Simulation summary

We ran HSEsol on MnP-type rhodium germanide and found that its cell volume V is 115.8 Å³ and its number of atoms in the cell is 8.

We ran HSE03 on ZrTiV3Ir in R3m, no. 160 and found that its cell volume V (hexagonal axes) is 279.4 Å³ and its number of formula units Z is 3.

We ran HISS+SOC on K2HgPbO4 in P2/m, no. 10 and found that its cell volume V (Z = 1) is 123.8 Å³.

When C12H12O3S in P-1, no. 2 is calculated with r2SCAN+rVV10, the cell volume V is 537.0 Å³ and the number of formula units Z is 2.

When H (hydrogen) in I4/mmm, no. 139 is calculated with PET-MAD-S 1.6+D3(BJ) (machine-learned potential) (remark: doubtful: it relaxed to a cell whose proportions differ from the given one's by over 8%), the cell volume V is 55.15 Å³, the number of atoms in the cell is 4 and the volume per atom is 13.79 Å³.

When B35 iron germanide is calculated with DFT (PBEsol), the cell volume V is 82.72 Å³, the number of atoms in the cell is 6 and the volume per atom is 13.79 Å³.

When CeNiSn in Pnma, no. 62 is calculated with DFT (PBEsol), the cell volume V is 243.9 Å³ and the number of atoms in the cell is 12.

When Sr4Mg3Zn in P4/mmm is calculated with DFT (r2SCAN), the cell volume V is 279.2 Å³ and the number of formula units Z is 1.

When NdCuS2 in P2_1/c, no. 14 is calculated with DFT (r2SCAN), the cell volume V is 319.0 Å³ and the number of formula units Z is 4.

We ran DFT (PBE) on Ni7Ga9 in R3, no. 146 and found that its cell volume V (hexagonal axes) is 635.5 Å³ and its number of formula units Z is 3.

When lithium borohydride phase III is calculated with DFT (r2SCAN), the cell volume V (24 atoms) is 200.2 Å³.

We ran SevenNet-0 (machine-learned potential) on La4Fe4Si3Ge5 in Cm, no. 8 and found that its cell volume V is 608.5 Å³ and its number of formula units Z is 2.

When Fr2NiCl6 in Fm-3m, no. 225 is calculated with hybrid DFT (HSE06), the cell volume V is 1181 Å³ and the number of atoms in the cell is 36.

We ran DFT (PBEsol) on Ca2Au2CoNiP4 in C222, no. 21 (remark: doubtful: the cell isn't fully relaxed) and found that its cell volume V (Z = 2) is 318.1 Å³ and its volume per atom is 15.91 Å³.

We ran DFT (PBEsol) on CsKMnH6 in F-43m, no. 216 and found that its cell volume V is 618.3 Å³ and its number of atoms in the cell is 36.

We ran r2SCANh on TlCuHfSe3 in Cmcm and found that its cell volume V (Z = 4) is 573.6 Å³.

When MoCo2B4 in Immm, no. 71 is calculated with DFT (PBE), the cell volume V is 115.5 Å³ and the number of atoms in the cell is 14.

When C7H3F2P in P21/m is calculated with HSE06+D3(BJ) (remark: doubtful: the cell isn't fully relaxed), the cell volume V (Z = 2) is 342.4 Å³ and the volume per atom is 13.17 Å³.

When Rb5ThO5 in C2/m, no. 12 is calculated with DFT (r2SCAN), the cell volume V (22 atoms) is 497.6 Å³.

When BaCuSF (barium copper sulfur fluoride) in P4/nmm, no. 129 is calculated with PBE0, the cell volume V is 153.2 Å³ and the number of atoms in the cell is 8.

When ordered LiTe0.5S0.5 in Cm, no. 8 is calculated with PET-OMat-S (machine-learned potential), the cell volume V is 190.4 Å³, the number of atoms in the cell is 8 and the volume per atom is 23.80 Å³.

We ran HSE06+D3 on Sr2TeBr2 in R-3m, no. 166 and found that its cell volume V (hexagonal axes, Z = 3) is 565.2 Å³.

We ran DFT (LDA) on ordered CdTe0.25S0.75 in P-43m, no. 215 and found that its cell volume V is 209.1 Å³, its number of atoms in the cell is 8 and its volume per atom is 26.14 Å³.

When TiF2 (titanium difluoride) in Pnma, no. 62 is calculated with DFT (r2SCAN), the cell volume V is 167.3 Å³ and the number of formula units Z is 4.